formula; symmetry; functional; volume per atom [Å3/atom]
orthorhombic Mg3Rh2Ni; Cmmm, orthorhombic; DFT (LDA); 13.9
tetragonal CaVC; P4/nmm, tetragonal; DFT-r2SCAN; 17.4